Computed values

Rb$_{3}$La$_{2}$ScTe$_{6}$ in C2/m by r2SCAN+rVV10 => avg. Bader charge (Rb) 0.78 e, avg. Bader charge (La) 1.75 e, avg. Bader charge (Sc) 1.74 e, avg. Bader charge (Te) -1.26 e
breathing pyrochlore LiInCr$_{4}$S$_{8}$ by HSE06, on the structure from r2SCAN => high-frequency dielectric constant ε$_{∞}$ 7.09
Cs$_{2}$NaTl$_{3}$Br$_{6}$ in C2/m by r2SCAN+rVV10 => E$_{hull}$ 58 meV per atom, energy of cohesion 2.96 eV/atom, mass per unit volume 5.09 g cm⁻³, formation energy with SOC -1.362 eV/atom
GeTe (germanium monotelluride) in R-3m by LDA => lowest q = 0 optical phonon frequency ν$_{opt}$ (minus sign if imaginary) 58.09 1/cm
SrCaSe$_{4}$ in P2/c by PBEsol => average electron effective mass 0.41 m_e
SrCaZn$_{2}$F$_{8}$ in I-4, for T = 300 K by r2SCAN => median mean free path Λ of thermal energy carriers 6.2 nm, median heat-carrier speed 2.4 km s⁻¹, median τ$_{ph}$ (heat carriers) 2.4 ps
Sr5Bi3F in I4/mcm, electrons by r2SCAN + SOC (remark: The undoped crystal's own electrons and holes change the coefficient by 10 μV/K or more up to 10¹⁸ per cm³ at 300 K, up to 10¹⁹ at 600 K and up to 10²⁰ at 900 K, and the second set's often at heavier doping and lower temperature too. Those values, of which some even have their sign reversed, hang on the gap, and on giving electrons and holes the same relaxation time. r2SCAN usually makes a gap too narrow. HSE06 gives these bands a gap of 0.01 eV) => 300 K Seebeck coefficient when doped to 1e+18 carriers per cubic centimeter -155 uV/K, 300 K Seebeck coefficient when doped to 1e+19 carriers per cubic centimeter -81 uV/K, 300 K Seebeck coefficient when doped to 1e+20 carriers per cubic centimeter -92 uV/K, 300 K Seebeck coefficient when doped to 1e+21 carriers per cubic centimeter -27 uV/K
Ruddlesden-Popper La$_{2}$CoO$_{4}$ in I4/mmm by r2SCAN+U => electron DOS effective mass 0.59 m_e, effective density of states for electrons at T = 300 K 1.1e+19 cm⁻³, energy offset of the next same-spin conduction band 1.18 eV, m$_{h}$* 0.99 m_e, effective hole mass for density of states calculations 3.0 m_e, effective density of states at the valence band edge at 300 K 1.3e+20 cm⁻³
BaSrCaWO6 in P-1, electrons by HSE06 + SOC => 600 K Seebeck coefficient when doped to 1e+18 carriers per cubic centimeter -693 uV/K, 600 K Seebeck coefficient when doped to 1e+19 carriers per cubic centimeter -495 uV/K, 600 K Seebeck coefficient when doped to 1e+20 carriers per cubic centimeter -302 uV/K, 600 K Seebeck coefficient when doped to 1e+21 carriers per cubic centimeter -134 uV/K
C$_{7}$H$_{5}$CuN$_{3}$O$_{2}$ in Pnma by r2SCAN+rVV10 => 3d-projected electron count per Cu site in the occupied bands 9.3, occupied Cu 3d band centre relative to the VBM -2.37 eV, 2p-projected electron count per C site in the occupied bands 2.7, occupied C 2p band centre relative to the VBM -4.89 eV, 2p-projected electron count per O site in the occupied bands 4.8, occupied O 2p band centre relative to the VBM -4.22 eV
CV$_{2}$ in P-3m1, (11-20) in-plane biaxial strain of -1% by AM05 => N(E) within ~0.2 eV of E$_{F}$ 0.536 states/eV per atom, average Fermi velocity 2.195 10⁵ m/s
W5Si3 in I4/mcm, at 300 K by r2SCAN (remark: metallic, and in good metals electrons carry most of the heat; the lattice part leaves out scattering by electrons, so may be too high) => phonon thermal conductivity 12 W m⁻¹ K⁻¹, isotopically pure κ$_{ph}$ 13 W m⁻¹ K⁻¹, phonon thermal conductivity for a grain size of 100 nm 7.0 W m⁻¹ K⁻¹, lattice thermal diffusivity 4.7 mm²/s, isochoric heat capacity per unit volume 2.59 MJ/(m³ K), anharmonic phonon linewidth as a percentage of phonon frequency (weighted by heat capacity) 0.65